Simulation summary

When Bi2Mg2Ca in P-3m1 is calculated with r2SCAN+rVV10, the unit cell volume (5 atoms) is 148.6 Å³.

When Mn2BaNaO6 in P63/mmc is calculated with r2SCAN+U, the volume of the conventional unit cell is 241.2 Å³ and the number of atoms in the cell is 20.

When Ca3AsP in C2/c is calculated with r2SCAN+rVV10, the cell volume is 1152 Å³ and the number of atoms in the cell is 40.

We ran rSCAN on AlZnY2 in Fm-3m and found that its cell volume is 369.1 Å³ and its number of atoms in the cell is 16.

When CaSb2 in Cmcm is calculated with DFT (PBEsol), the volume of the conventional unit cell (12 atoms) is 326.1 Å³.

We ran PET-OMAD-S (machine-learned potential) on B2 RuTi and found that its conventional cell volume is 28.21 Å³, its number of atoms in the cell is 2 and its volume per atom is 14.10 Å³.

When NaKRbAs in F-43m is calculated with DFT-LDA, the cell volume V is 439.4 Å³ and the number of formula units Z is 4.

We ran DFT (PBEsol) on yttrium niobate in Cmmm and found that its cell volume V is 156.9 Å³, its number of formula units Z is 2 and its volume per atom is 13.08 Å³.

When V4MnCoO12 in C2 is calculated with r2SCAN+U, the unit cell volume (36 atoms) is 493.2 Å³ and the volume per atom is 13.70 Å³.

When MoMgF6 in C2/m is calculated with CHGNet 0.3.0+D3(BJ) (machine-learned potential), the unit cell volume is 211.4 Å³ and the number of formula units Z is 2.

We ran DFT (PBEsol) on InSbTe2 in Imma and found that its unit cell volume is 966.8 Å³, its number of atoms in the cell is 32 and its volume per atom is 30.21 Å³.

When InHf3P in Cmcm is calculated with HSEsol, the cell volume V is 406.0 Å³, the number of formula units Z is 4 and the volume per atom is 20.30 Å³.

When Sn2Rh3Ca in P6/mmm is calculated with MS1, the volume of the unit cell (6 atoms) is 117.7 Å³.

We ran DFT (PBEsol) on MgTaAu2 in P4/mmm and found that its cell volume V (4 atoms) is 68.38 Å³ and its volume per atom is 17.09 Å³.

We ran rev-vdW-DF2 on WNaN2 in P63/mmc and found that its unit cell volume (8 atoms) is 88.32 Å³.

When Ta5Sb4 in I4/m is calculated with r2SCAN meta-GGA, the conventional cell volume is 379.3 Å³ and the number of formula units Z is 2.

When AlBN2 in P3m1 is calculated with DFT (PBEsol), the volume of the unit cell is 32.84 Å³ and the number of atoms in the cell is 4.

When NaCl-type hafnium carbide is calculated with DFT (PBEsol), the volume of the unit cell (Z = 4) is 97.77 Å³ and the volume per atom is 12.22 Å³.

When SnW8 in I4/mmm is calculated with DFT (PBEsol), the volume of the unit cell (Z = 2) is 290.5 Å³.

When tristrontium aluminate in I4/mmm is calculated with r2SCAN meta-GGA, the volume of the unit cell is 283.6 Å³, the number of formula units Z is 2 and the volume per atom is 12.89 Å³.

When CoRu2W in P4/mmm is calculated with DFT (PBEsol), the conventional cell volume (4 atoms) is 52.25 Å³ and the volume per atom is 13.06 Å³.

We ran MACE-MPA-0 (machine-learned potential) on IrGe in P63/mmc and found that its conventional cell volume is 66.20 Å³ and its number of atoms in the cell is 4.

We ran MS-PBEl on AlIn2Se4 in P-42c and found that its unit cell volume is 422.0 Å³, its number of atoms in the cell is 14 and its volume per atom is 30.14 Å³.

When KPt2Se3 in R-3m is calculated with HSE06 hybrid DFT, the unit-cell volume (hexagonal axes) is 941.4 Å³ and the number of atoms in the cell is 36.

We ran r2SCAN meta-GGA on SnCoIrSc in F-43m and found that its volume of the conventional unit cell (16 atoms) is 257.3 Å³.

We ran r2SCAN meta-GGA on Pd2BaSi2 in Cmcm and found that its conventional cell volume (20 atoms) is 451.8 Å³.

We ran SevenNet-l3i5 (machine-learned potential) on Mn3CuLi2O8 in R-3m and found that its unit cell volume (hexagonal axes, 42 atoms) is 435.5 Å³.

We ran r2SCAN meta-GGA on Au6CrMg in P4/mmm and found that its unit cell volume is 137.6 Å³ and its number of formula units Z is 1.

When AlCo2 in P-3m1 is calculated with r2SCAN meta-GGA, the unit-cell volume (Z = 2) is 68.76 Å³.

When Cu4Pd in I4/m is calculated with r2SCAN meta-GGA, the conventional cell volume is 122.0 Å³ and the number of formula units Z is 2.

We ran DFT (PBEsol) on TiPbBa2O6 in Pmm2 and found that its unit cell volume (10 atoms) is 142.7 Å³.

When Zr2CN in P-1 is calculated with DFT (PBE), the cell volume V (8 atoms) is 100.9 Å³.